Calculated properties

r²SCAN+rVV10 gives non-crystalline zinc tin aluminum indium oxide (Sn/(Zn+Sn+Al+In) = 0.23, Al/(Zn+Sn+Al+In) = 0.21, In/(Zn+Sn+Al+In) = 0.16) (remark: a learned potential made the glass; this method failed its lab check; its conductivities tend to be low) a Allen-Feldman thermal conductivity at 300 K of 0.802 W/(m K) and a thermal diffusivity at 300 K of 0.310 mm²/s.

r²SCAN+rVV10 gives non-crystalline zinc gallium silicon indium oxide (Ga/(Zn+Ga+Si+In) = 0.17, Si/(Zn+Ga+Si+In) = 0.12, In/(Zn+Ga+Si+In) = 0.09) (remark: a learned potential made the glass; this method failed its lab check; its conductivities tend to be low) a Allen-Feldman thermal conductivity at 300 K of 0.724 W/(m K) and a thermal diffusivity at 300 K of 0.279 mm²/s.

r²SCAN+rVV10 predicts that non-crystalline tin tungsten magnesium oxide (W/(Sn+W+Mg) = 0.16, Mg/(Sn+W+Mg) = 0.13) (remark: a learned potential made the glass; this method failed its lab check; its conductivities tend to be low) has a Allen-Feldman thermal conductivity at 300 K of 0.717 W/(m K) and a thermal diffusivity at 300 K of 0.304 mm²/s.

r²SCAN+rVV10 gives non-crystalline As–Se–S (22 at.% As, 49 at.% Se and 29 at.% S) (remark: a learned potential made the glass; this method failed its lab check; its conductivities tend to be low) a Allen-Feldman thermal conductivity at 300 K of 0.134 W/(m K) and a thermal diffusivity at 300 K of 0.101 mm²/s.

r²SCAN+rVV10 gives non-crystalline ZrAlHfYON (19.1 at.% Zr, 12.6 at.% Al, 4.5 at.% Hf, 4.5 at.% Y, 32.7 at.% O and 26.7 at.% N) (remark: a learned potential made the glass; this method failed its lab check; its conductivities tend to be low) a Allen-Feldman thermal conductivity at 300 K of 0.923 W/(m K) and a thermal diffusivity at 300 K of 0.386 mm²/s.

r²SCAN+rVV10 predicts that non-crystalline tantalum titanium aluminum oxide (Ti/(Ta+Ti+Al) = 0.29, Al/(Ta+Ti+Al) = 0.21) (remark: a learned potential made the glass; this method failed its lab check; its conductivities tend to be low) has a Allen-Feldman thermal conductivity at 300 K of 0.769 W/(m K) and a thermal diffusivity at 300 K of 0.333 mm²/s.

r²SCAN+rVV10 gives non-crystalline Ge–Si–As–Te (12 at.% Ge, 26 at.% Si, 14 at.% As and 48 at.% Te) (remark: a learned potential made the glass; this method failed its lab check; its conductivities tend to be low) a Allen-Feldman thermal conductivity at 300 K of 0.131 W/(m K) and a thermal diffusivity at 300 K of 0.109 mm²/s.

r²SCAN+rVV10 gives amorphous Zr67Ti21Hf12 oxide (remark: a learned potential made the glass; this method failed its lab check; its conductivities tend to be low) a Allen-Feldman thermal conductivity at 300 K of 1.02 W/(m K) and a thermal diffusivity at 300 K of 0.402 mm²/s.

r²SCAN+rVV10 predicts that non-crystalline Ag–Sb–Se (15 at.% Ag, 35 at.% Sb and 50 at.% Se) (remark: a learned potential made the glass; this method failed its lab check; its conductivities tend to be low) has a Allen-Feldman thermal conductivity at 300 K of 0.183 W/(m K) and a thermal diffusivity at 300 K of 0.127 mm²/s.

r²SCAN+rVV10 gives non-crystalline zirconium hafnium aluminum oxide (Hf/(Zr+Hf+Al) = 0.27, Al/(Zr+Hf+Al) = 0.19) (remark: a learned potential made the glass; this method failed its lab check; its conductivities tend to be low) a Allen-Feldman thermal conductivity at 300 K of 0.954 W/(m K) and a thermal diffusivity at 300 K of 0.379 mm²/s.

r²SCAN+rVV10 predicts that non-crystalline silicon tin indium zinc oxide (Sn/(Si+Sn+In+Zn) = 0.29, In/(Si+Sn+In+Zn) = 0.26, Zn/(Si+Sn+In+Zn) = 0.16) (remark: a learned potential made the glass; this method failed its lab check; its conductivities tend to be low) has a Allen-Feldman thermal conductivity at 300 K of 0.678 W/(m K) and a thermal diffusivity at 300 K of 0.291 mm²/s.

r²SCAN+rVV10 predicts that non-crystalline silicon aluminum titanium oxide (Al/(Si+Al+Ti) = 0.16, Ti/(Si+Al+Ti) = 0.15) (remark: a learned potential made the glass; this method failed its lab check; its conductivities tend to be low) has a Allen-Feldman thermal conductivity at 300 K of 0.855 W/(m K) and a thermal diffusivity at 300 K of 0.485 mm²/s.